Computed values

When the (211) surface of Ti3Pd (Pm-3n) is calculated with r²SCAN (remark: on (211), next to Ti), the E_ads(dissociated H2S, adjacent fragments, r2SCAN) is -3.74 eV.